Sr3Te2Se [Immm, orthorhombic] by HSE06 => computed smallest direct band-gap energy E_g,dir 3.07 eV, bandgap calculated with spin–orbit coupling (SOC) 2.26 eV, computed lowest direct energy gap with spin–orbit effects 2.86 eV